Computed values

Compound & Symmetry & System & Functional & Result & experiment \\
\hline
3R-MoSe2 & R3m & +1% uniaxial strain along [0001] & vdW-DF-cx & hole effective mass mh* harmonically averaged over directions 1.036 m₀ & MoSe2 (phase not stated): hole mass = 0.75 m_e (monolayer, spin-resolved, heavier of two spin-split valence bands) \\
TeAsBr & P21/m & - & LDA & hole effective mass mh* harmonically averaged over directions 0.856 m₀ & - \\
Sc2GaAlN4 & P4/mmm & - & LAK & hole effective mass mh* harmonically averaged over directions 0.336 m₀ & - \\
RbY2InS4 & P-6m2 & - & BEEF-vdW & hole effective mass mh* harmonically averaged over directions 1.050 m₀; Hill shear modulus 23.78 GPa; polycrystalline Young's modulus (Hill) 59.95 GPa; C11 78.62 GPa; C12 25.48 GPa & - \\
VPO5 & P42/mbc & +2% uniaxial strain along [001] & GGA-PBEsol & hole effective mass mh* harmonically averaged over directions 4.314 m₀; total energy per atom referenced to zero strain 2.691 meV/atom; stress along the uniaxial loading direction (positive for tension) 3.357 GPa & - \\
YTlPbI6 & P312 & - & LDA & hole effective mass mh* harmonically averaged over directions 1.114 m₀ & - \\
Ge2BiNbO6 & R3 & in the Sn2BiNbO6 lattice & HLE17 & hole effective mass mh* harmonically averaged over directions 0.963 m₀ & - \\
Ag2AlBS4 & I-4 & - & LAK & hole effective mass mh* harmonically averaged over directions 0.983 m₀ & - \\